DFT results

DFT-r2SCAN gives Ca2Ir2Ga3 (C2/m) a C46 of 5.2 GPa.
r2SCAN+rVV10 gives Ba<sub>2</sub>MnTe<sub>3</sub> (Cmcm) (remark: elastically unstable) a C44 of -2.2 GPa, a C55 of 18.6 GPa and a C66 of 22.9 GPa.